Calculated properties

r2SCAN meta-GGA predicts that LaMnCoSi2 (P4/nmm, No. 129) has a μ_0M (r2SCAN) of 0.00 T.

r2SCAN meta-GGA predicts that MgMnTi2O6 (R3, No. 146) has a μ_0M (r2SCAN) of 0.00 T.

r2SCAN meta-GGA gives Bi2Cr4V3Te6 (P-3m1) a μ_0M (r2SCAN) of 0.16 T.

r2SCAN meta-GGA gives ThFe3Ni2 (P6/mmm) a μ_0M (r2SCAN) of 1.05 T, a magnetocrystalline anisotropy field from self-consistent r2SCAN calculations of -5.9 T, a (BH)max upper limit (r2SCAN, self-consistent) of 0 kJ/m³ and a self-consistent r2SCAN magnetic hardness parameter of 0.00.